r2SCAN run on intermetallic Y2MgIr2 (C2/c) finished: absorption cross section per unit volume of a small sphere in water from 400 to 700 nm = 14 μm²/μm³, absorption cross section per unit volume of a small sphere in water from 700 to 1350 nm = 5.1 μm²/μm³
r2SCAN run on intermetallic SrAgZn2Sn (Imm2) finished: absorption cross section per unit volume of a small sphere in water from 400 to 700 nm = 19 μm²/μm³, absorption cross section per unit volume of a small sphere in water from 700 to 1350 nm = 6.3 μm²/μm³